Simulation summary

| formula | space group | method | result |
|---|---|---|---|
| Li2CeBr6 | P-31c | r2SCAN+rVV10 | effective mass of holes in the a–b plane 8.2 m₀; effective hole mass along the crystallographic c axis 1.8 m₀ |
| CaScIO6 | P-31c | r²SCAN | effective mass of holes in the a–b plane 5.4 m₀; effective hole mass along the crystallographic c axis 15 m₀ |
| Rb3UPu2Te6 | C2/m | r2SCAN+rVV10 | hole effective mass along a 1.9 m₀; effective mass of holes in the b direction 2.9 m₀; hole effective mass perpendicular to the ab plane 37 m₀ |
| Ba3PoSe2 | P-3m1 | r2SCAN+rVV10 | effective mass of holes in the a–b plane 0.81 m₀; effective hole mass along the crystallographic c axis 2.5 m₀ |